| formula | space group | functional | unscreened plasma frequency [eV] | root-mean-square Fermi velocity [×10⁵ m/s] | ρ0λ product [×10⁻¹⁶ Ω m²] | lowest Drude plasma frequency [eV] | max. plasma freq. [eV] | ρ × λ (best axis) [×10⁻¹⁶ Ω m²] |
|---|---|---|---|---|---|---|---|---|
| BaPdCuP2 | #119 | r²SCAN | 4.07 | 6.59 | 19.7 | 4.01 | 4.20 | 17.9 |
| MgPt6Sb | #123 | r²SCAN | 3.31 | 3.62 | 18.2 | 3.24 | 3.35 | 17.7 |
| Sr3NiZn3 | #12 | r²SCAN | 2.84 | 3.52 | 24.2 | 2.16 | 3.35 | 19.1 |
| ScTaFeRu | #99 | r²SCAN | 3.44 | 4.92 | 21.5 | 2.88 | 3.69 | 18.7 |
| Cu3Se2Cl2 | #10 | r²SCAN | 2.11 | 3.01 | 35.8 | 1.29 | 2.94 | 21.8 |
| Y2AlSn | P21/m | r²SCAN | 3.04 | 3.74 | 20.9 | 1.74 | 4.34 | 10.5 |
| Y2TiAu3Al4 | #115 | r²SCAN | 2.20 | 2.88 | 32.6 | 1.27 | 2.54 | 25.6 |
| Pd5Cu2Al | #55 | r²SCAN | 4.40 | 6.50 | 17.5 | 4.07 | 4.98 | 13.5 |
| Sr2Pd4AgGe3 | #115 | r²SCAN | 4.60 | 6.00 | 14.3 | 3.44 | 5.08 | 11.6 |
| Ba2Mn2S5 | P4/mmm | r²SCAN | 2.73 | 4.56 | 34.0 | 0.03 | 3.34 | 22.7 |
| Sc2Hf3ZrN6 | C2/m | r²SCAN | 6.46 | 8.52 | 10.6 | 5.91 | 7.06 | 9.19 |
| Sr3ZnSn2 | Pnma | r²SCAN | 1.32 | 2.43 | 84.3 | 0.51 | 2.16 | 36.2 |